When C<sub>2</sub>NbTi (space group P4/mmm, tetragonal) is calculated with linear response in r2SCAN, the electron-phonon coupling constant λ (r2SCAN) is 0.57.